Computed values

compound	symmetry	functional	result
Sn2HfTiO6	Fm-3m	MACE-MPA-0 (machine-learned potential)	conventional cell volume 527.8 Å³; number of formula units Z 4
Hg2Ti2N	P-3m1	r2SCAN	conventional cell volume 78.15 Å³; number of formula units Z 1; volume per atom 15.63 Å³
MoWS3Se	Pm	r2SCAN+D3(BJ)	conventional cell volume (6 atoms) 111.4 Å³
ZnCdMg2Te4	R3m	r2SCAN	conventional cell volume (hexagonal axes) 787.4 Å³; number of atoms in the cell 24
PtNb3C	Cmcm	r2SCAN	conventional cell volume 304.0 Å³; number of formula units Z 4; volume per atom 15.20 Å³
Ba2CaTi3O9	P-3m1	rigid-ion Morse (force field)	conventional cell volume 185.5 Å³; number of atoms in the cell 15; volume per atom 12.37 Å³
Fe4Co3Pd	I41/amd	EAM (force field)	conventional cell volume (Z = 4) 377.0 Å³
PtRuZrSc	I-4m2	HSE06	conventional cell volume 139.0 Å³; number of formula units Z 2
PbHfSrBaO6	Pmm2	SevenNet-0 (machine-learned potential)	conventional cell volume (Z = 1) 153.3 Å³
SrTa2O6	I4/mmm	HSE06	conventional cell volume (Z = 8) 984.2 Å³
Sn3AlCu12	P-6m2	PET-OMat-S (machine-learned potential)	conventional cell volume (Z = 1) 223.2 Å³
HfZr3Pt8	Immm	PET-OMAD-S (machine-learned potential)	conventional cell volume 407.6 Å³; number of formula units Z 2